monoclinic Ni3PtGe4 (No. 6); GGA-PBE; volume of the conventional unit cell (8 atoms): 117.7 Å³